* Ba$_{2}$AuBi (Fm-3m): r2SCAN meta-GGA unit cell volume 581.4 Å³, number of formula units Z 4
* La$_{2}$GaTe (P4/mmm): DFT (PBEsol) unit-cell volume 125.1 Å³, number of atoms in the cell 4
* Bi1 Ca2 Hf1 O6 (C2/m, no. 12): SevenNet-0 (machine-learned potential) unit cell volume (20 atoms) 284.3 Å³
* KCaBN2 (I-4m2): HSE06 hybrid DFT unit cell volume (Z = 2) 207.5 Å³
* CaRu$_{2}$B$_{2}$ (Fddd): r2SCAN meta-GGA conventional cell volume (40 atoms) 578.4 Å³
* AuSn$_{2}$ (Pnnm): DFT (PBEsol) volume of the unit cell (Z = 2) 148.7 Å³
* hcp Ru (P63/mmc): EAM (force field) conventional cell volume (2 atoms) 27.16 Å³
* Zn4Ag4Ge (I4/mmm): r2SCAN meta-GGA cell volume 287.9 Å³, number of atoms in the cell 18
* Hf$_{4}$Zr (R-3m): r2SCAN meta-GGA volume of the conventional unit cell (hexagonal axes) 339.0 Å³, number of atoms in the cell 15
* Pt$_{2}$Se$_{3}$Te (P1): r2SCAN+D3(BJ) volume of the unit cell 130.3 Å³, number of atoms in the cell 6, volume per atom 21.72 Å³
* Mg4Cd10SnTe16 (I-42m): r2SCAN+rVV10 cell volume V (62 atoms) 2143 Å³
* La$_{2}$ScAg (I4/mmm): DFT (PBEsol) unit cell volume 429.5 Å³, number of formula units Z 4, volume per atom 26.84 Å³